Calculated properties

ordered Sb$_2$Se$_{0.5}$Te$_{2.5}$ in Imm2, under 1.5 GPa
functional: PBEsol
calculated VBM–CBM gap: 0.0 eV